DFT results

With r²SCAN, we obtain for K₂TcOF₄ (P4/mmm, #123) a volume per atom of 17.1 Å³/atom.